When orthorhombic GdTeS in Cmce, orthorhombic is calculated with GGA-PBE, the volume of the conventional unit cell (Z = 8) is 669.1 Å³ and the volume per atom is 27.88 Å³.

When trigonal Mo3VSe7Te in P3m1, trigonal is calculated with rev-vdW-DF2, the conventional cell volume (Z = 1) is 251.2 Å³.

When K4BeAs2 in R-3m is calculated with GGA-PBEsol, the unit cell volume (hexagonal axes, Z = 3) is 702.5 Å³ and the volume per atom is 33.45 Å³.

When cubic ordered Hf0.25Zr0.75N in Pm-3m, cubic is calculated with r²SCAN, the cell volume is 95.44 Å³ and the number of atoms in the cell is 8.

We ran GGA-PBE on orthorhombic MoCrI6 in Fdd2, orthorhombic and found that its unit cell volume (Z = 8) is 2435 Å³.

When PtI2 in C2/m is calculated with r2SCAN+rVV10, the unit cell volume is 201.7 Å³, the number of formula units Z is 2 and the volume per atom is 33.61 Å³.

When orthorhombic BiAsSe in Pnma, orthorhombic is calculated with r2SCAN+rVV10, the unit cell volume (12 atoms) is 317.0 Å³.

When In3BP4 in P-43m is calculated with PET-OMat-S (machine-learned potential), the cell volume V is 175.1 Å³ and the number of formula units Z is 1.